Calculated properties

Ruddlesden-Popper Sr3Fe2O6 (I4/mmm) / MS0 (remark: not the ground state) / magnetic moment per formula unit 6.28 μB
tetragonal SnCo5Mn2 (P4/mmm) / r²SCAN / magnetic moment per formula unit 15.0 μB
KEr2CuSe4 (Cmcm) / r²SCAN (remark: 4f moments left out) / magnetic moment per formula unit 0.00 μB
tetragonal Fe4HfGe2 (P4_2/mnm) / r²SCAN / magnetic moment per formula unit 9.60 μB
orthorhombic NaTcO5As (Pna2_1) / r²SCAN / magnetic moment per formula unit 0.00 μB
UIr6Ge6 (P6/mmm) / r²SCAN (remark: not the ground state) / magnetic moment per formula unit 2.24 μB
WMn (Pm-3m) / r²SCAN / magnetic moment per formula unit 1.3 μB
AgTa2Te4 (Pm) / HSE06 / magnetic moment per formula unit 0.00 μB
Nd3Te4 (I-43d) / r2SCAN0 (remark: 4f moments left out) / magnetic moment per formula unit 0.38 μB
monoclinic LiSb2Te2 (Cm) / r2SCAN+rVV10 / magnetic moment per formula unit 0.00 μB
monoclinic Sr2BO6I (Pm) / r²SCAN / magnetic moment per formula unit 0.00 μB
orthorhombic Zn4BaO5 (Cmmm) / r²SCAN / magnetic moment per formula unit 0.00 μB
Co2Pt8ZnCd (I4/mmm) / WC (remark: another spin order may be lower) / magnetic moment per formula unit 5.35 μB
tetragonal Os2BaSiP (I4mm) / PBE / magnetic moment per formula unit 0.00 μB
cubic Zn11Ir2 (I-43m) / revTPSS / magnetic moment per formula unit 0.00 μB
hexagonal PtMg3 (P6_3cm) / r²SCAN / magnetic moment per formula unit 0.00 μB
Be3As2 (P42/nmc) / r²SCAN / magnetic moment per formula unit 0.00 μB
monoclinic Mn5Ni3Li4O16 (P2/m) / r2SCAN+U (remark: the magnetic order is undecided) / magnetic moment per formula unit 15.01 μB
rhombohedral ScSbTe3 (R3m) / r2SCANh / magnetic moment per formula unit 0.00 μB
tetragonal MoCaBa2O6 (I4/m) / r²SCAN / magnetic moment per formula unit 0.00 μB
Sr2MnO3F (P4/nmm) / r2SCAN+U / magnetic moment per formula unit 0.00 μB
cubic In3Gd (Pm-3m) / r2SCAN+D3 (remark: in its own antiferromagnetic order) / magnetic moment per formula unit 0.00 μB
tetragonal MoNb11Sb4 (P-4m2) / r²SCAN / magnetic moment per formula unit 0.00 μB
tetragonal MgLa2P2 (I4/mmm) / r²SCAN / magnetic moment per formula unit 0.00 μB
alpha-neodymium metaborate / r²SCAN (remark: 4f moments left out) / magnetic moment per formula unit 0.00 μB
CaSm (R-3m) / PBEsol (remark: another spin order may be lower) / magnetic moment per formula unit 6.64 μB
tetragonal CuTiCsAs2 (I-4m2) / PBE / magnetic moment per formula unit 0.00 μB
monoclinic Ga2InTi6 (C2/m) / r²SCAN / magnetic moment per formula unit 2.32 μB
rhombohedral Mo3Te4 (R-3) / r²SCAN / magnetic moment per formula unit 0.00 μB
orthorhombic ZrAgCsSe3 (Cmcm) / PBE / magnetic moment per formula unit 0.00 μB
monoclinic NiSr2PoO6 (C2/m) / r2SCAN+U / magnetic moment per formula unit 0.00 μB
trigonal cobalt tantalate (CoTa2O6) (P321) / r2SCAN+U / magnetic moment per formula unit 1.00 μB